Compound  Symmetry  Functional  C 2p PDOS per atom integrated over occupied states  DOS-weighted average of E − E<sub>VBM</sub> over occupied C 2p states [eV]
ScSi4B18C  C2/m  DFT-r2SCAN  3.2  -3.41